AcSr2NaTe4 in P2/m | DFT (LDA) | volume of the unit cell (Z = 1) 278.4 Å³
half-Heusler BiPdLu | MACE-MPA-0 (machine-learned potential) | volume of the conventional unit cell (12 atoms) 290.8 Å³ | volume per atom 24.23 Å³
W2Ti2C3N in Fmm2 | DFT-PBE | unit-cell volume 337.2 Å³ | number of atoms in the cell 32
Bi2InLiCs2 in Ibam | DFT-PBE | unit cell volume 973.7 Å³ | number of atoms in the cell 24 | volume per atom 40.57 Å³